First-principles data

* Re2NS2Cl11 (C2/c): r2SCAN+rVV10 shifted to the HSE06 gap refractive index at long wavelengths 2.13, electronic permittivity 4.55, refractive index at 589 nm 2.46, birefringence at long wavelengths 0.115, birefringence at 589 nm 0.475, onset of direct absorption at 1 per μm 2.11 eV
* Al4CoSc (Cmcm): r²SCAN interband ε2 (3 eV) 18, interband ε2 (5 eV) 9.7
* MoMn2O6 (Cm): r2SCAN+U net moment per magnetic atom with spins free to turn 4.00 μB
* PaLiI4 (C2/m): r2SCAN+rVV10 shifted to the HSE06 gap refractive index at long wavelengths 2.39, electronic permittivity 5.72, refractive index at 589 nm 2.31, birefringence at long wavelengths 0.557, birefringence at 589 nm 0.117, onset of direct absorption at 1 per μm 0.91 eV